DFT results

Ba₂YTaO₆ (space group I4/m) by r2SCAN => E_f -3.48 eV per atom
K₂ThO₃ (space group C2/m) by r2SCAN => E_f -2.81 eV per atom
NaRa₂Cd₂Bi₄ (space group Cmce) by r²SCAN+rVV10 => E_f -0.58 eV per atom
Li₂CaMg₂Cd₅ (space group P4/mmm) by r2SCAN => E_f -0.21 eV per atom